Computed values

At the r2SCAN+rVV10 level, PdBiSb (P4/nmm) shows a unscreened plasma energy of free electrons of 4.77 eV, a least unscreened plasma energy over polarisations of 4.10 eV, a lowest plasmon of 14.94 eV, a plasmonic quality −ε1/ε2 at 633 nm of 0.37, a sunlight absorbed by an opaque piece of 29 % and a daylight through a 10 nm film of 16 %. At the r²SCAN level, BaCeW₂N₆ (Amm2) shows an electrons per atom (filled shells, Ba 5p) of 5.9, a band centre from the valence band top (filled shells, Ba 5p) of -11.68 eV, an electrons per atom (filled shells, Ce 5d) of 1.5, a band centre from the valence band top (filled shells, Ce 5d) of -3.47 eV, an electrons per atom (filled shells, Ce 4f) of 1.0 and a band centre from the valence band top (filled shells, Ce 4f) of -1.53 eV. At the HSE level, the (100) face of AlVO₄ (C2/m) (terminated by O over V, from the bulk band edges) shows a surface ionization energy of 10.44 eV. According to HSE, Cd-site Ga in CdTe has a net spin moment (charge +1) of 0 μB. According to r2SCAN+rVV10, Tl₂NbOF₅ (I4mm) has an electron density of states mass of 8.3 m_e, an effective density of conduction states at 300 K of 6e+20 per cm³, a distance to the next conduction band of 0.52 eV, a hole mass of 0.93 m_e, a hole density of states mass of 1.7 m_e and an effective density of valence states at 300 K of 5.7e+19 per cm³. According to r2SCAN+rVV10 shifted to the HSE06 gap, Sr₂MgAsP (Cmc2₁) has a refractive index at long wavelengths of 2.69, an electronic permittivity of 7.23, a refractive index at 589 nm of 3.11, a birefringence at long wavelengths of 0.020, a birefringence at 589 nm of 0.079 and an onset of direct absorption at 1 per μm of 2.22 eV. At the r²SCAN level, the (01-12) face of apatite-type Ba₁₀(PO₄)₆S (terminated by BaO (out of Ba₃O) over O, O (out of PO₃), a half layer of Ba, PO₂ (out of PO₃), 2 Ba (out of Ba₃O) and Ba, from the bulk band edges) shows a surface electron affinity of 0.62 eV. According to r2SCAN+rVV10, CuClF₂ (P-1) has a mean Bader basin volume (Cu) of 10.0 Å³, a mean Bader basin volume (Cl) of 27.3 Å³ and a mean Bader basin volume (F) of 13.8 Å³.